DFT results

SnSi<sub>5</sub> (P3m1, No. 156) | GFN1-xTB (tight binding) | shear modulus (VRH average): 35.00 GPa | polycrystalline Young's modulus (Hill): 91.08 GPa | elastic stiffness c11: 124.6 GPa | elastic stiffness c12: 51.69 GPa | elastic stiffness c13: 45.93 GPa | elastic stiffness c33: 151.5 GPa
Fe5Co2 (R-3m) | MACE-MPA-0 (machine-learned potential) | average volume per atom: 11.8 Å3/atom
Nb<sub>2</sub>Sr<sub>2</sub>O<sub>7</sub> (C2/m, No. 12) | r2SCAN | electric field gradient (EFG) V<sub>zz</sub> at strontium nuclei: 3.40 ×10²¹ V/m² | quadrupole asymmetry parameter for strontium: 0.28 | magnitude of C<sub>Q</sub>(Sr): 25.1 MHz | highest-frequency Sr NQR line: 4.15 MHz | electric field gradient (EFG) V<sub>zz</sub> at niobium nuclei: 9.37 ×10²¹ V/m² | quadrupole asymmetry parameter for niobium: 0.20
Mg<sub>4</sub>BC (P-3m1, No. 164), ordered, space group P-3m1, 0% unlike pairs | PBEsol+D3 (remark: doubtful: it includes the strain energy of another functional's geometry) | E<sub>f</sub>: 0.26 eV/atom
HgP<sub>2</sub> (Cm, No. 8) | MS-PBEl (remark: doubtful) | electron effective mass: 0.14 m0
Ni<sub>2</sub>TiGe (P6<sub>3</sub>/mmc, No. 194) | PBEsol | lowest optical phonon frequency at Γ (imaginary shown as negative): 100.7 1/cm | phonon-limited in-plane resistivity ρ<sub>ab</sub> at 300 K: 28.30 μΩ cm | phonon-limited electrical resistivity ρ<sub>c</sub> at 300 K: 91.65 μΩ cm | electron-phonon mass enhancement parameter λ: 0.386 | electron MFP at 300 K: 5.518 nm
Ag2ZnGeSe4 (I-42m) | PET-OMat-S (machine-learned potential) | lowest optical phonon frequency at Γ (imaginary shown as negative): 37.20 1/cm
HfZr3O8 (P1), Cl on O's site, site 1a at 0.34 0.36 0.4, in the growth that favours it most | r2SCAN with HSE06 band edges | formation energy with the Fermi level at midgap: 0.99 eV
Ca<sub>2</sub>Na<sub>2</sub>N (P-3m1, No. 164) | PBEsol | resistivity of a square wire of width 8 nm at 300 K: 15.6 μΩ cm
MgSrBaAsP (Cmc2<sub>1</sub>, No. 36) | r2SCAN+rVV10 | electron effective mass along the a axis: 0.19 m0 | m<sub>e</sub>*[001]: 0.75 m0 | electron effective mass m<sub>e</sub>* along the b direction: 0.97 m0
CuLuAs<sub>2</sub> (P4/nmm, No. 129), (100) surface, 9.5-Å-thick slab | HSE03 | average DOS within approximately ±0.2 eV of the Fermi level: 0.285 states/eV per atom
Sn<sub>2</sub>VS<sub>4</sub>Se<sub>2</sub> (C2/m, No. 12) | PBEsol+DMFT | largest long-lived d-shell local moment in the paramagnetic state: 1.182 μB | maximum equal-time d-shell moment: 2.004 μB | quasiparticle mass enhancement factor m*/m<sub>b</sub>: 1.961
BiAuNb (I4/mmm, No. 139) | r2SCAN | second-order elastic constant C<sub>11</sub>: 121 GPa | second-order elastic constant C<sub>12</sub>: 106 GPa | second-order elastic constant C<sub>13</sub>: 56.2 GPa | second-order elastic constant C<sub>33</sub>: 112 GPa | second-order elastic constant C<sub>44</sub>: 28.1 GPa | second-order elastic constant C<sub>66</sub>: 68.7 GPa
ScGeSbTe<sub>4</sub> (R3m, No. 160) | HSE06 (remark: doubtful: it includes the strain energy of another functional's geometry) | E<sub>f</sub>: -0.56 eV/atom
AuGe5Se4 (I4/mmm) | r2SCAN | Fermi-level density of states: 0.20 per eV per atom
2H-MoS<sub>2</sub>, Ga-for-Mo substitution, in the growth regime where the defect forms most readily | r2SCAN+rVV10 with HSE06 band edges (remark: further charges may be stable) | formation energy at the VBM for charge state +1: 4.18 eV | formation energy at the VBM for charge state 0: 3.96 eV | formation energy at the VBM for charge state -1: 4.30 eV
Zn<sub>3</sub>S<sub>2</sub>Te (I-4m2, No. 119), under uniaxial strain of -1% in the [001] direction | PBEsol | lowest optical phonon frequency at Γ (imaginary shown as negative): 62.39 1/cm | average lattice thermal conductivity at 300 K: 12.13 W/m-K | 300 K lattice thermal conductivity (LTC) transverse to the c axis: 14.00 W/m-K | Tr(κ<sub>L</sub>)/3 at 300 K with zero isotopic mass variance: 12.80 W/m-K
Co<sub>3</sub>Ba<sub>2</sub>S<sub>5</sub> (Cmmm, No. 65) | MACE-MPA-0 (machine-learned potential) (remark: not the ground state; doubtful: it relaxed to a cell whose proportions differ from the given one's by over 8%) | lowest optical phonon frequency at Γ (imaginary shown as negative): -35.71 1/cm
amorphous Si77Y18B5 oxynitride with 43% N | r2SCAN+rVV10 (remark: a learned potential made the glass) | Cahill-Pohl minimum thermal conductivity at 300 K: 1.2 W/m-K | Cahill-Pohl minimum thermal conductivity at high temperature: 1.5 W/m-K | P-wave velocity V<sub>P</sub>: 6.91 km/s | transverse sound speed c<sub>T</sub>: 3.96 km/s
H<sub>4</sub>FeNBr<sub>3</sub> (P6<sub>3</sub>, No. 173) | PBEsol | average DOS within approximately ±0.4 eV of the Fermi level: 0.365 states/eV per atom | spin polarization around the Fermi energy: -99.91 % | maximum local spin moment: 3.427 μB
Be<sub>2</sub>TiScSi<sub>2</sub> (P-3m1, No. 164) | r2SCAN | electric field gradient (EFG) V<sub>zz</sub> at silicon nuclei: 1.19 ×10²¹ V/m² | quadrupole asymmetry parameter for silicon: 0.00
SnZrS<sub>3</sub> (P2<sub>1</sub>/m, No. 11) | r2SCAN+rVV10 shifted to the HSE06 gap | refractive index n (λ → ∞): 3.25 | clamped-ion dielectric permittivity ε(∞): 10.6 | refractive index at 589 nm: 4.05 | double refraction at long wavelengths: 0.806 | refractive-index anisotropy at 589 nm: 2.276 | direct absorption onset at α = 1 μm⁻¹: 0.84 eV
B2 RuV | LDA | average DOS within approximately ±0.2 eV of the Fermi level: 1.649 states/eV per atom | ⟨v<sub>F</sub>⟩: 2.974 10⁵ m/s
GaTiMg<sub>2</sub> (P4/mmm, No. 123) | LDA | theoretical energy gap: 0.00 eV
NiCoFeB<sub>3</sub> (Cm, No. 8), Li-for-Ni substitution (site 2 of 2), 1-in-6 replacement | r2SCAN (remark: doubtful: the cells may be in different spin or electronic states, so their differences needn't come from the stated change) | spin polarization around the Fermi energy: -8.40 % | net μ<sub>spin</sub> per cell: 9.932 μB | maximum local spin moment: 1.745 μB
CrS2IO8 (C2/m) | r2SCAN+U | magnetic ordering temperature in the mean-field approximation: 21 K | Weiss constant θ: -24 K
MgLiSbO<sub>4</sub> (Imma, No. 74) | HSE06 | net spin moment: 0.00 Bohr magnetons per atom
beta-Ga<sub>2</sub>Se<sub>3</sub> | r2SCAN | c<sub>v</sub> at 298 K: 0.312 J/g·K
FrKMnBr₄ (#11) | r2SCAN+U+rVV10 | hole eff. mass (b direction): 0.49 m0 | hole effective mass along a: 9.4 m0
Pd<sub>2</sub>Zr<sub>2</sub>P<sub>3</sub> (C2/m, No. 12) | r2SCAN | interband ε<sub>2</sub> at 0.5 eV: 46 | interband ε<sub>2</sub> at 0.75 eV: 37 | interband ε<sub>2</sub> at 1 eV: 34 | interband ε<sub>2</sub> at 1.25 eV: 27 | interband ε<sub>2</sub> at 1.5 eV: 25 | interband ε<sub>2</sub> at 2 eV: 19
BiAu<sub>4</sub>Ca<sub>3</sub> (R-3m, No. 166) | r2SCAN | average partial charge on calcium by Bader partitioning: 1.42 e | average partial charge on gold by Bader partitioning: -1.05 e | average partial charge on bismuth by Bader partitioning: -0.08 e
PbPdY (P-62m, No. 189) | r2SCAN | Y 4d orbital occupancy per atom: 2.0 | barycentre of the filled part of the Y 4d band referenced to the Fermi energy: -2.39 eV | Pd 4d orbital occupancy per atom: 9.3 | barycentre of the filled part of the Pd 4d band referenced to the Fermi energy: -3.44 eV | Pb 6s orbital occupancy per atom: 1.5 | barycentre of the filled part of the Pb 6s band referenced to the Fermi energy: -9.21 eV